First-principles data

Task: estimate the DFT (r2SCAN) result for Sc9Al3O2 (P-3m1).
Answer: first-stage gravimetric Mg uptake capacity 9.4 %